Q: What does GGA-PBEsol give for Ga₆AlN₂Sb₅ (Cm, no. 8)?
A: The unit cell volume (28 atoms) is 628.0 Å³.

Q: What does GGA-PBE give for AgNaHI (P4mm, no. 99)?
A: The unit cell volume is 97.14 Å³ and the number of formula units Z is 1.

Task: estimate the GGA-PBE result for GaSb.
Answer: unit cell volume 240.4 Å³ and number of atoms in the cell 8

Q: What does GGA-PBEsol give for Cs2MgSnTe4 (I-42m)?
A: The unit cell volume is 603.8 Å³ and the number of atoms in the cell is 16.

Task: estimate the r2SCAN+rVV10 result for wurtzite InAs (P6₃mc, no. 186).
Answer: unit cell volume (Z = 2) 112.5 Å³

Q: What does r2SCAN+rVV10 give for Hf₃SnO₈ (P2, no. 3)?
A: The unit cell volume is 144.6 Å³ and the number of atoms in the cell is 12.

Q: What does HSE06 give for γ′-Ni₃Al?
A: The unit cell volume (Z = 1) is 44.44 Å³.

Task: estimate the GGA-PBE result for NaCl-type LuS.
Answer: unit cell volume (Z = 4) 155.6 Å³ and volume per atom 19.44 Å³

Task: estimate the SG4 result for Ti3Zn (Pm-3m).
Answer: unit cell volume 62.37 Å³, number of atoms in the cell 4 and volume per atom 15.59 Å³

Task: estimate the r²SCAN result for CaIr₂B₂ (Fddd, no. 70).
Answer: unit cell volume 585.9 Å³ and number of formula units Z 8

Task: estimate the HSE06 result for GeSCl₂ (Pna2₁, no. 33).
Answer: unit cell volume 578.6 Å³, number of atoms in the cell 16 and volume per atom 36.16 Å³

Q: What does r²SCAN give for HfTe (P6̄m2, no. 187) (remark: doubtful: two programs disagree under PBEsol)?
A: The unit cell volume (Z = 1) is 46.71 Å³.

Q: What does HISS give for GdPdAl (P-62m)?
A: The unit cell volume is 183.6 Å³ and the number of formula units Z is 3.

Q: What does r2SCAN+rVV10 give for CaNi2GeSi (P4/nmm)?
A: The unit cell volume (10 atoms) is 153.8 Å³.

Q: What does PET-OMat-S (machine-learned potential) give for Ag5NCl2 (R-3m)?
A: The unit cell volume (hexagonal axes, 24 atoms) is 482.8 Å³.

Task: estimate the r²SCAN result for K2Li4LaAcAs4 (C2/m).
Answer: unit cell volume (Z = 2) 609.2 Å³

Q: What does r²SCAN give for YPtGa (Pnma, no. 62)?
A: The unit cell volume (12 atoms) is 233.3 Å³ and the volume per atom is 19.44 Å³.

Q: What does r2SCAN+D4 give for C3S2Cl4 (P21/m)?
A: The unit cell volume (18 atoms) is 372.4 Å³.

Task: estimate the r²SCAN result for CsPbSb (P3m1, no. 156).
Answer: unit cell volume 130.4 Å³ and number of atoms in the cell 3

Q: What does PET-OMAD-S (machine-learned potential) give for MgZn₂S₃ (P3m1, no. 156)?
A: The unit cell volume is 121.7 Å³ and the number of atoms in the cell is 6.

Q: What does r²SCAN give for PdPtSi (P4/nmm, no. 129)?
A: The unit cell volume is 92.58 Å³, the number of formula units Z is 2 and the volume per atom is 15.43 Å³.

Q: What does r²SCAN give for VCoRuZn (F4̄3m, no. 216)?
A: The unit cell volume is 198.6 Å³ and the number of atoms in the cell is 16.

Task: estimate the LDA result for In₃GaSe₄ (P3m1, no. 156).
Answer: unit cell volume (8 atoms) 217.7 Å³

Q: What does r2SCAN+rVV10 give for BaInBi₄ (F4̄3m, no. 216)?
A: The unit cell volume is 828.0 Å³ and the number of formula units Z is 4.